DFT results

Within DFT-r2SCAN, Th2PuO6 (P-3m1, trigonal) is found to have an energy above hull of 12 meV/atom, a cohesive energy of 7.55 eV/atom, a density of 10.48 g/cm³ and a formation energy with spin-orbit coupling of -3.987 eV/atom. Within DFT-r2SCAN, YBO2Te (Cmc21) is found to have an energy above hull of 0.0 meV/atom, a cohesive energy of 6.20 eV/atom, a density of 4.05 g/cm³ and a formation energy with spin-orbit coupling of -2.546 eV/atom.